Ag₃Co₄ [#166]
functional: PBEsol
conventional cell volume (hexagonal axes): 278.2 Å³
number of atoms in the cell: 21

aluminium sulfide [#109]
functional: MACE-MPA-0 (machine-learned potential)
volume of the conventional unit cell: 487.5 Å³
number of atoms in the cell: 20

cyanospinel potassium zinc cyanide
functional: LAK
unit cell volume: 1918 Å³
number of formula units Z: 8
volume per atom: 21.80 Å³

Ga₁₃Co₃Rb₂ [#38]
functional: r2SCAN+rVV10
cell volume: 695.5 Å³
number of atoms in the cell: 36

GaAgTe₃ [#15]
functional: r2SCAN+rVV10
unit-cell volume: 1140 Å³
number of atoms in the cell: 40

ScAuO₂ [#166]
functional: r2SCAN+D3(BJ)
unit cell volume (hexagonal axes, 12 atoms): 163.7 Å³

NbReO6 [P-1]
functional: r2SCAN+rVV10
unit-cell volume: 197.8 Å³
number of formula units Z: 2

Na2LiVF6 [P21/c]
functional: r2SCAN+U
unit cell volume (20 atoms): 222.2 Å³
volume per atom: 11.11 Å³